C10H10BaO8S2 (C2/c) was studied in r2SCAN+rVV10, where its n-type DOS effective mass equals 8.8 m_e, its NC (300 K) equals 6.5e+20 cm⁻³, its spacing of the two lowest CBs equals 0.00 eV, its effective mass of a hole (m*h) equals 5.9 m_e, its hole density-of-states effective mass equals 11 m_e and its effective valence band density of states (300 K) equals 9.4e+20 cm⁻³.
SnCdAg2SeS3 (Cm) was studied in r2SCAN+rVV10, where its n-type DOS effective mass equals 0.11 m_e, its NC (300 K) equals 9.3e+17 cm⁻³, its spacing of the two lowest CBs equals 2.16 eV, its effective mass of a hole (m*h) equals 0.72 m_e, its hole density-of-states effective mass equals 1.2 m_e and its effective valence band density of states (300 K) equals 3.4e+19 cm⁻³.
iron(III) selenate (R-3) was studied in r2SCAN+U, where its n-type DOS effective mass equals 15 m_e, its NC (300 K) equals 1.5e+21 cm⁻³, its CB1–CB2 separation within the CBM spin channel equals 0.00 eV, its exchange splitting between the conduction band minima of the two spin channels equals 0.01 eV, its effective mass of a hole (m*h) equals 25 m_e and its hole density-of-states effective mass equals 15 m_e.
Within r2SCAN, TaMnRuSn (F-43m) is found to have an n-type DOS effective mass of 0.73 m_e, a NC (300 K) of 1.6e+19 cm⁻³, a spacing of the two lowest CBs of 0.40 eV, an effective mass of a hole (m*h) of 0.46 m_e, a hole density-of-states effective mass of 0.91 m_e and an effective valence band density of states (300 K) of 2.2e+19 cm⁻³.
OsCs2I2Cl4 (I4/mmm) was studied in r2SCAN+rVV10, where its n-type DOS effective mass equals 8.5 m_e, its NC (300 K) equals 6.2e+20 cm⁻³, its CB1–CB2 separation within the CBM spin channel equals 0.04 eV, its effective mass of a hole (m*h) equals 2.2 m_e, its hole density-of-states effective mass equals 2.0 m_e and its effective valence band density of states (300 K) equals 7.2e+19 cm⁻³.
Within r2SCAN+rVV10, C13H20BNO2 (P-1) is found to have an n-type DOS effective mass of 7.1 m_e, a NC (300 K) of 4.8e+20 cm⁻³, a spacing of the two lowest CBs of 0.04 eV, an effective mass of a hole (m*h) of 13 m_e, a hole density-of-states effective mass of 11 m_e and an effective valence band density of states (300 K) of 8.8e+20 cm⁻³.
Within r2SCAN, Cr3CoMg2S8 (R-3m) is found to have an n-type DOS effective mass of 1.5 m_e, a NC (300 K) of 4.4e+19 cm⁻³, a CB1–CB2 separation within the CBM spin channel of 0.42 eV, an effective mass of a hole (m*h) of 5.0 m_e, a hole density-of-states effective mass of 9.9 m_e and an effective valence band density of states (300 K) of 7.8e+20 cm⁻³.
Within r2SCAN+rVV10, MgK2CsBr5 (Immm) is found to have an n-type DOS effective mass of 0.37 m_e, a NC (300 K) of 5.7e+18 cm⁻³, a spacing of the two lowest CBs of 1.35 eV, an effective mass of a hole (m*h) of 2.0 m_e, a hole density-of-states effective mass of 7.4 m_e and an effective valence band density of states (300 K) of 5.1e+20 cm⁻³.
ScCuS2 (R3m) was studied in r2SCAN, where its n-type DOS effective mass equals 3.3 m_e, its NC (300 K) equals 1.5e+20 cm⁻³, its spacing of the two lowest CBs equals 1.77 eV, its effective mass of a hole (m*h) equals 0.76 m_e, its hole density-of-states effective mass equals 1.2 m_e and its effective valence band density of states (300 K) equals 3.4e+19 cm⁻³.
Within r2SCAN+U+rVV10, MnMgRbCl6 (C2) is found to have an n-type DOS effective mass of 6.8 m_e, a NC (300 K) of 4.5e+20 cm⁻³, a CB1–CB2 separation within the CBM spin channel of 4.99 eV, an exchange splitting between the conduction band minima of the two spin channels of 2.63 eV, an effective mass of a hole (m*h) of 11 m_e and a hole density-of-states effective mass of 7.5 m_e.
open-framework silicon (Si24) was studied in r2SCAN, where its n-type DOS effective mass equals 0.87 m_e, its NC (300 K) equals 2e+19 cm⁻³, its spacing of the two lowest CBs equals 0.09 eV, its effective mass of a hole (m*h) equals 0.30 m_e, its hole density-of-states effective mass equals 0.81 m_e and its effective valence band density of states (300 K) equals 1.8e+19 cm⁻³. Measurements on Si (diamond, Fd-3m) find a hole mass of 0.52 m_e (300 K).
Within r2SCAN, Ca3SeO6 (P21/c) is found to have an n-type DOS effective mass of 1.0 m_e, a NC (300 K) of 2.7e+19 cm⁻³, a spacing of the two lowest CBs of 0.25 eV, an effective mass of a hole (m*h) of 5.7 m_e, a hole density-of-states effective mass of 13 m_e and an effective valence band density of states (300 K) of 1.2e+21 cm⁻³.
Na2CeUSe4 (P2/m) was studied in r2SCAN+rVV10, where its n-type DOS effective mass equals 0.87 m_e, its NC (300 K) equals 2e+19 cm⁻³, its CB1–CB2 separation within the CBM spin channel equals 0.01 eV, its effective mass of a hole (m*h) equals 5.5 m_e, its hole density-of-states effective mass equals 8.1 m_e and its effective valence band density of states (300 K) equals 5.8e+20 cm⁻³.
In3MnNa3S8 (R-3m) was studied in r2SCAN, where its n-type DOS effective mass equals 3.4 m_e, its NC (300 K) equals 1.5e+20 cm⁻³, its CB1–CB2 separation within the CBM spin channel equals 0.18 eV, its effective mass of a hole (m*h) equals 1.1 m_e, its hole density-of-states effective mass equals 7.5 m_e and its effective valence band density of states (300 K) equals 5.2e+20 cm⁻³.
UCs2S2Cl4 (C2/m) was studied in r2SCAN+rVV10, where its n-type DOS effective mass equals 34 m_e, its NC (300 K) equals 4.9e+21 cm⁻³, its spacing of the two lowest CBs equals 0.11 eV, its effective mass of a hole (m*h) equals 12 m_e, its hole density-of-states effective mass equals 15 m_e and its effective valence band density of states (300 K) equals 1.4e+21 cm⁻³.
Within r2SCAN, barium pyrovanadate (P-1) is found to have an n-type DOS effective mass of 12 m_e, a NC (300 K) of 1e+21 cm⁻³, a spacing of the two lowest CBs of 0.00 eV, an effective mass of a hole (m*h) of 20 m_e, a hole density-of-states effective mass of 13 m_e and an effective valence band density of states (300 K) of 1.1e+21 cm⁻³.
NaTiP2O7 (P21/c) was studied in r2SCAN+U, where its n-type DOS effective mass equals 8.1 m_e, its NC (300 K) equals 5.8e+20 cm⁻³, its CB1–CB2 separation within the CBM spin channel equals 0.00 eV, its exchange splitting between the conduction band minima of the two spin channels equals 0.64 eV, its effective mass of a hole (m*h) equals 15 m_e and its hole density-of-states effective mass equals 10 m_e.
TiCuKBr6 (C2) was studied in r2SCAN+rVV10, where its n-type DOS effective mass equals 13 m_e, its NC (300 K) equals 1.1e+21 cm⁻³, its spacing of the two lowest CBs equals 0.01 eV, its effective mass of a hole (m*h) equals 2.8 m_e, its hole density-of-states effective mass equals 5.9 m_e and its effective valence band density of states (300 K) equals 3.6e+20 cm⁻³.
Within r2SCAN+rVV10, BiAuCl6 (P-1) is found to have an n-type DOS effective mass of 5.2 m_e, a NC (300 K) of 3e+20 cm⁻³, a spacing of the two lowest CBs of 0.08 eV, an effective mass of a hole (m*h) of 7.5 m_e, a hole density-of-states effective mass of 8.7 m_e and an effective valence band density of states (300 K) of 6.4e+20 cm⁻³.
ZrTl2Br6 (R-3) was studied in r2SCAN+rVV10, where its n-type DOS effective mass equals 4.7 m_e, its NC (300 K) equals 2.6e+20 cm⁻³, its spacing of the two lowest CBs equals 0.00 eV, its effective mass of a hole (m*h) equals 2.1 m_e, its hole density-of-states effective mass equals 5.9 m_e and its effective valence band density of states (300 K) equals 3.6e+20 cm⁻³.
Within r2SCAN+U, Fe2VP3O12 (C2/c) is found to have an n-type DOS effective mass of 24 m_e, a NC (300 K) of 3e+21 cm⁻³, a CB1–CB2 separation within the CBM spin channel of 0.77 eV, an effective mass of a hole (m*h) of 34 m_e, a hole density-of-states effective mass of 15 m_e and an effective valence band density of states (300 K) of 1.5e+21 cm⁻³.
Within r2SCAN+U, CuMgMn3O8 (C2/m) is found to have an n-type DOS effective mass of 3.5 m_e, a NC (300 K) of 1.6e+20 cm⁻³, a CB1–CB2 separation within the CBM spin channel of 0.32 eV, an exchange splitting between the conduction band minima of the two spin channels of 0.85 eV, an effective mass of a hole (m*h) of 2.8 m_e and a hole density-of-states effective mass of 2.4 m_e.
Within r2SCAN+rVV10, C30H30Gd2N2O16 (P-1) is found to have an n-type DOS effective mass of 9.0 m_e, a NC (300 K) of 6.7e+20 cm⁻³, a CB1–CB2 separation within the CBM spin channel of 0.06 eV, an exchange splitting between the conduction band minima of the two spin channels of 0.02 eV, an effective mass of a hole (m*h) of 14 m_e and a hole density-of-states effective mass of 7.3 m_e.
Within r2SCAN, Y2O2(CN2) (P-3m1) is found to have an n-type DOS effective mass of 0.84 m_e, a NC (300 K) of 1.9e+19 cm⁻³, a spacing of the two lowest CBs of 1.19 eV, an effective mass of a hole (m*h) of 3.1 m_e, a hole density-of-states effective mass of 8.6 m_e and an effective valence band density of states (300 K) of 6.3e+20 cm⁻³.